Computed values

Crystal  Space group  Method  Unit cell volume [Å³]  Number of formula units Z
monoclinic W3S5Te  Cm  HSE06+D3(BJ)  322.8  2